Simulation summary

B5P2AsBi2 [C2] was studied in r2SCAN, where its avg. distance from Bi to its 4 NNs equals 2.336 angstrom.